First-principles data

According to r2SCAN+rVV10, Cl$_2$Se$_2$Sn$_3$ in #12 has an electron mass within layers of 0.24 m_e, an electron density of states mass of 0.25 m_e, an effective density of conduction states at 300 K of 3.1e+18 per cm³, a distance to the next conduction band of 1.21 eV, a hole mass of 0.29 m_e and a hole mass within layers of 0.21 m_e.
According to r2SCAN+rVV10, La2CdCl8 in C2/m has an electron mass within layers of 43 m_e, an electron density of states mass of 15 m_e, an effective density of conduction states at 300 K of 1.5e+21 per cm³, a distance to the next conduction band of 0.00 eV, a hole mass of 4.0 m_e and a hole mass within layers of 3.0 m_e.
According to r2SCAN+rVV10, F$_{10}$Sb$_2$Sr in #9 has an electron mass within layers of 1.5 m_e, an electron density of states mass of 1.6 m_e, an effective density of conduction states at 300 K of 5.1e+19 per cm³, a distance to the next conduction band of 0.16 eV, a hole mass of 8.5 m_e and a hole mass within layers of 5.7 m_e.
According to r2SCAN+rVV10, SeSi in #36 has an electron mass within layers of 0.30 m_e, an electron density of states mass of 0.59 m_e, an effective density of conduction states at 300 K of 1.1e+19 per cm³, a distance to the next conduction band of 1.25 eV, a hole mass of 0.95 m_e and a hole mass within layers of 0.94 m_e.
At the r2SCAN+rVV10 level, CuC2NH2Br in P-1 shows an electron mass within layers of 5.0 m_e, an electron density of states mass of 5.7 m_e, an effective density of conduction states at 300 K of 3.4e+20 per cm³, a distance to the next conduction band of 1.16 eV, a hole mass of 3.6 m_e and a hole mass within layers of 2.5 m_e.
According to r2SCAN+rVV10, Hg$_2$S$_8$Sn$_3$ in #12 has an electron mass within layers of 0.14 m_e, an electron density of states mass of 0.14 m_e, an effective density of conduction states at 300 K of 1.3e+18 per cm³, a distance to the next conduction band of 0.55 eV, a hole mass of 0.78 m_e and a hole mass within layers of 0.58 m_e.
According to r2SCAN+rVV10, BiInSn2Te5 in Cmc21 has an electron mass within layers of 0.24 m_e, an electron density of states mass of 1.4 m_e, an effective density of conduction states at 300 K of 4e+19 per cm³, a distance to the next conduction band of 0.01 eV, a hole mass of 1.0 m_e and a hole mass within layers of 0.78 m_e.
According to r2SCAN+rVV10, C$_4$H$_{12}$N$_2$O$_{10}$Se$_2$V$_2$ in #14 has an electron mass within layers of 9.8 m_e, an electron density of states mass of 16 m_e, an effective density of conduction states at 300 K of 1.6e+21 per cm³, a distance to the next conduction band of 0.00 eV, a hole mass of 3.7 m_e and a hole mass within layers of 2.5 m_e.
According to r2SCAN+rVV10, BaSSe in #63 has an electron mass within layers of 0.58 m_e, an electron density of states mass of 1.0 m_e, an effective density of conduction states at 300 K of 2.7e+19 per cm³, a distance to the next conduction band of 0.06 eV, a hole mass of 0.75 m_e and a hole mass within layers of 0.69 m_e.
At the r2SCAN+rVV10 level, C$_{16}$H$_{20}$Br$_4$CdN$_6$O$_8$ in #2 shows an electron mass within layers of 1.6 m_e, an electron density of states mass of 4.2 m_e, an effective density of conduction states at 300 K of 2.2e+20 per cm³, a distance to the next conduction band of 0.13 eV, a hole mass of 4.7 m_e and a hole mass within layers of 3.6 m_e.
At the r2SCAN+rVV10 level, CdSe6Br2 in C2/m shows an electron mass within layers of 0.90 m_e, an electron density of states mass of 1.3 m_e, an effective density of conduction states at 300 K of 3.6e+19 per cm³, a distance to the next conduction band of 0.55 eV, a hole mass of 2.9 m_e and a hole mass within layers of 2.9 m_e.
At the r2SCAN+rVV10 level, BiNO$_5$Pb in #8 shows an electron mass within layers of 1.6 m_e, an electron density of states mass of 1.6 m_e, an effective density of conduction states at 300 K of 5e+19 per cm³, a distance to the next conduction band of 0.20 eV, a hole mass of 1.8 m_e and a hole mass within layers of 4.3 m_e.
At the r2SCAN+rVV10 level, Br$_3$Tl in #12 shows an electron mass within layers of 0.71 m_e, an electron density of states mass of 0.64 m_e, an effective density of conduction states at 300 K of 1.3e+19 per cm³, a distance to the next conduction band of 0.43 eV, a hole mass of 2.3 m_e and a hole mass within layers of 3.5 m_e.
According to r2SCAN, Br$_2$CaO in #8 has an electron mass within layers of 1.5 m_e, an electron density of states mass of 1.2 m_e, an effective density of conduction states at 300 K of 3.3e+19 per cm³, a distance to the next conduction band of 3.15 eV, a hole mass of 1.6 m_e and a hole mass within layers of 1.5 m_e.